DFT results

r²SCAN+rVV10 with HSE06 band edges predicts that Sr_{K} in cubic potassium telluride (K2Te) in Fm-3m, cubic (at the defect's most favorable μ limit) has an E_f(q = +1, EF = E_VBM) of -2.11 eV and an E_f(q = 0, EF = E_VBM) of 0.75 eV.
r²SCAN+rVV10 predicts that monoclinic H6O2UF6 in C2/m, monoclinic has a number of electrons in occupied 1s states per H atom of 0.4, a centre of gravity of the occupied H 1s states with respect to the top of the valence band of -10.73 eV, a number of electrons in occupied 2p states per F atom of 5.5 and a centre of gravity of the occupied F 2p states with respect to the top of the valence band of -5.51 eV.
SCAN+rVV10 gives monoclinic Fe2Y4Cd3 in P2/m, monoclinic (ferromagnetic (010) planes stacked antiferromagnetically) a density of states within about 0.4 eV of the Fermi energy of 0.751 states/eV per atom and a maximum spin magnetic moment on a single atom of 1.932 μB.
DFT-HSE06 gives Rb3BeF5 in I4/mcm a calculated minimum direct band gap of 8.20 eV and a calculated Eg (with SOC) of 8.19 eV.